Computed values

According to r2SCAN, CuCr5S8 in Cm has a net magnetization of 0.00 μB/atom. According to PBEsol+D3(BJ), Na2CO3 in C2/m (remark: doubtful) has a hole effective mass (harmonic mean over directions) of 2.860 m0. At the r2SCAN level, Al3BC in P63/mmc shows a mass per unit volume of 2.85 g/cm3, a decomposition energy (negative if stable) of 7 meV per atom and a cohesive energy of 5.11 eV per atom. According to HSE06, BaAgSF in P4/nmm has a calculated band gap of 2.59 eV. According to PBE, ErIr3Si2 in Imma (remark: 4f moments left out) has a net magnetization of 0.00 μB/atom. According to r2SCAN, LaIrSb2 in P4/nmm has an E_f of -0.83 eV per atom. According to PBE0, Al2PAs in P3m1 (on the lattice of Ga2PAs) has a calculated band gap of 3.08 eV. At the r2SCANh level, HgCdO2 in C2/m shows a net magnetization of 0.00 μB/atom.